Computed values

Calculations on rhombohedral bismuth chromium oxide (BiCrO3) (R-3c, rhombohedral) with r²SCAN+U yield an electron mass (in the ab plane) of 0.70 m_e and an electron mass (along c) of 0.26 m_e.